r2SCAN+rVV10 and r2SCAN predicts that monoclinic Bi4Te3Se3 (Cm) has a mean electronic permittivity of 19.04. r2SCAN meta-GGA predicts that orthorhombic BiTa2O6F (Imma) has a mean electronic permittivity of 5.01. r2SCAN meta-GGA gives orthorhombic Sr2ZnTeS5 (Cmc21) a mean electronic permittivity of 7.97. r2SCAN meta-GGA predicts that hexagonal Sr6GaN5 (P63/mcm) has a mean electronic permittivity of 5.38.